Simulation summary

[r2SCAN+rVV10] C7H6CuIN4 (P-1): average partial charge on copper by Bader partitioning = 0.58 e, average partial charge on carbon by Bader partitioning = 0.51 e, average partial charge on nitrogen by Bader partitioning = -1.07 e, average partial charge on hydrogen by Bader partitioning = 0.12 e, average partial charge on iodine by Bader partitioning = -0.56 e
[PBE0] InGaZnO4 (P2/m), complex of a H interstitial and an In vacancy (H_i–V_In), an ordered alloy (remark: the host may rearrange around v_In–H_i(+1); the host may rearrange around v_In(0)): binding energy Eb (> 0 is attractive) for (V_In-H_i)¹⁺ formed from V_In⁰ + H_i¹⁺ = 1.64 eV
[DFT-r2SCAN] ThSi2-type YSi2: reflectivity (450 nm) = 55 %, reflectivity (550 nm) = 64 %, reflectivity (633 nm) = 66 %, reflectivity (650 nm) = 67 %
[DFT-r2SCAN] Sr2MnPt3Ga4 (P-4m2): theoretical Eg^SOC = 0.00 eV
[r2SCAN+rVV10] SrTiO3(110) with an IrO2(100) overlayer: shortest nearest-neighbour distance across the interface = 1.84 Å, interface dipole Δ = 1.39 eV
[DFT-r2SCAN] Zr3InN (R-3c): E_f = -0.97 eV per atom
[DFT-PBEsol] ordered CoGe0.2Si0.8 (P4/m), (1 1 0) surface, 4.5 Å film: D(E) averaged from about 0.2 eV below to about 0.2 eV above EF = 0.976 states/eV per atom
[r2SCAN+rVV10] Y4SnPSe2 (P2/m): worst-axis resistivity scaling figure of merit ρ0 × λ = 27.3 ×10⁻¹⁶ Ω m²
[DFT-HSE06] 2H-MoSe2 (P63/mmc), Fe on the Mo site (Fe_Mo) (remark: The perfect crystal gains by a distortion that a defect or a carrier set off in another calculation, so it is probably unstable at 0 K, and these numbers are for the undistorted form): (1+/0) thermodynamic transition level above the valence band edge = 0.26 eV, (1+/0) thermodynamic transition level below the conduction band edge = 1.22 eV, (0/1-) thermodynamic transition level above the valence band edge = 0.81 eV, (0/1-) thermodynamic transition level below the conduction band edge = 0.67 eV, (1-/2-) thermodynamic transition level above the valence band edge = 0.99 eV, (1-/2-) thermodynamic transition level below the conduction band edge = 0.49 eV
[DFT-r2SCAN] Sc5CuIn4 (P4/mmm): average Bader volume of Sc = 13.3 Å³, average Bader volume of Cu = 22.7 Å³, average Bader volume of In = 30.9 Å³
[r2SCAN+rVV10] CaTbAlTe4 (Pnma): E_f = -1.31 eV per atom
[HSE06+SOC] double perovskite Sr2InSbO6, mobile electrons: peak thermoelectric power factor per relaxation time at 900 K = 12 ×10¹⁰ W/(m K² s)
[DFT-PBEsol] In3Ga3PAs5 (R3), -1% uniaxial strain along [0001]: strain-induced change in total energy = 0.998 meV atom⁻¹, uniaxial stress σ (positive in tension) = -1.248 GPa
[r2SCAN+SOC] Mo6PtGa (Pm-3) (remark: doubtful): D(E) averaged from about 0.2 eV below to about 0.2 eV above EF = 0.663 states/eV per atom
[DFT-PBEsol] CdHgZn2Se4 (Amm2) (remark: without LO-TO splitting): ω_max(Γ) = 203 1/cm
[MACE-MPA-0 (machine-learned potential)] NbHf3C4 (Pmmm): B0 = 294 GPa
[r2SCAN+U] SrMnO2I (Cmcm), at 600 K: median group velocity of heat-carrying phonons along the direction of lowest thermal conductivity = 1.5 km/s, median τ of heat-carrying phonons along the direction of lowest κ = 5.2 ps
[r2SCAN+DMFT at 600 K with a fixed double counting, paramagnetic] YFeSi2 (Cmcm), double counting: fixed, bands: r2scan, kelvin: 600: band gap of the paramagnetic state from DMFT = 0.0 eV, m*/m_band (DMFT) = 1.27, DMFT Sommerfeld coefficient Cel/T per formula unit = 6.5 mJ/(mol K²), max. long-lived local moment mz (DMFT, PM phase) = 0.26 Bohr magnetons, maximum instantaneous local moment along a single axis (DMFT) = 1.63 Bohr magnetons
[rSCAN] HfCrRuAl (F-43m), +0.8% biaxial strain in the (111) plane: maximum local spin moment = 3.267 Bohr magnetons
[r2SCAN shifted to the HSE06 gap] ThFeH6 (R-3m): refractive index n (λ → ∞) = 2.62, optical dielectric constant = 6.87, n at 589 nm = 2.75, double refraction at long wavelengths = 0.045, refractive-index anisotropy at 589 nm = 0.060, constringence = 16
[DFT-r2SCAN] Sc2RuSi2 (C2/m): worst-axis resistivity scaling figure of merit ρ0 × λ = 45.8 ×10⁻¹⁶ Ω m²
[r2SCAN shifted to the HSE06 gap+SOC] SrBiCuOSe2 (P21/m): refractive index n (λ → ∞) = 3.06, optical dielectric constant = 9.34, n at 589 nm = 3.56, double refraction at long wavelengths = 0.892, refractive-index anisotropy at 589 nm = 1.641, energy at which direct absorption first reaches 1 per micrometre = 1.58 eV
[r2SCAN+rVV10] K2TlInSe4 (I-4): n-type DOS effective mass = 0.32 m₀, NC (300 K) = 4.6e+18 cm⁻³, energy distance from the lowest conduction band to the next = 1.74 eV, hole effective mass mh* = 0.65 m₀, effective hole mass for density of states calculations = 0.72 m₀, effective density of states in the valence band at 300 K = 1.5e+19 cm⁻³
[r2SCAN+rVV10] Nb3Ir2Se10 (P-1): intraband plasma frequency = 1.39 eV, root mean square (RMS) electron velocity on the Fermi surface = 2.47 ×10⁵ m/s, bulk resistivity × electron mean free path = 67.0 ×10⁻¹⁶ Ω m², ħω_p,min = 0.46 eV, largest principal value of ωp = 1.89 eV, figure of merit ρλ along the optimal transport axis = 41.2 ×10⁻¹⁶ Ω m²